{"compound": "Cu1 Ir2 Ru1", "space_group": "No. 123", "method": "r2SCAN", "mean Bader basin volume (Ru) [Å³]": 12.3, "mean Bader basin volume (Ir) [Å³]": 15.6, "mean Bader basin volume (Cu) [Å³]": 10.2}
{"compound": "Au4 Ca3 Sc1", "space_group": "No. 123", "system": "Zn_Au defect (14-fold site), 1 in every 16 substituted", "method": "PBEsol", "substitution energy [eV]": 1.12}
{"compound": "Pb1 Po1 Se3", "space_group": "No. 160", "method": "r²SCAN+rVV10", "volume [Å³ per atom]": 29.3}
{"compound": "F9 Sb1 Sn3", "space_group": "No. 57", "method": "r2SCAN", "bulk over shear modulus": 1.66, "longitudinal sound speed [km/s]": 2.55, "transverse sound speed [km/s]": 1.47, "mean sound speed [km/s]": 1.63, "Debye temperature [K]": 188, "minimum lattice thermal conductivity [W/(m K)]": 0.45}
{"compound": "TlNO3-III", "system": "(100) slab, top layer O, then O and NO2, from the bulk band edges", "method": "r2SCAN", "surface ionization energy [eV]": 6.78}
{"compound": "Co4 Cu1 Ti5", "space_group": "No. 123", "system": "(101) slab, t_film = 11.5 Å", "method": "r²SCAN+rVV10", "remark": "doubtful", "surface energy [J/m²]": 2.84}
{"compound": "Al1 As1 In5 P5", "space_group": "No. 156", "method": "rVV10", "formation energy [eV per atom]": -0.26}
{"compound": "NbZrSe2Te2", "space_group": "C2/m", "method": "r²SCAN+D3(BJ)", "volume [Å³ per atom]": 26.2}
{"compound": "LiScPd2", "space_group": "P4/mmm", "method": "r2SCAN", "volume [Å³ per atom]": 15.6}
{"compound": "Hg1 Yb1", "space_group": "No. 221", "method": "r2SCAN", "mean Bader basin volume (Yb) [Å³]": 17.9, "mean Bader basin volume (Hg) [Å³]": 32.8}
{"compound": "CH7F5N6O2S", "space_group": "P-1", "method": "r²SCAN+rVV10", "elastic constant (C44) [GPa]": 7.1, "elastic constant (C55) [GPa]": 12.0, "elastic constant (C66) [GPa]": 9.5, "elastic constant (C14) [GPa]": -2.3, "elastic constant (C15) [GPa]": -2.1, "elastic constant (C16) [GPa]": 2.3}
{"compound": "Au1 Mg6 Zn2", "space_group": "No. 164", "method": "r2SCAN", "electrons per atom (filled shells, Au 5d)": 9.8, "band centre from the Fermi level (filled shells, Au 5d) [eV]": -5.19, "electrons per atom (filled shells, Zn 3d)": 10, "band centre from the Fermi level (filled shells, Zn 3d) [eV]": -7.64}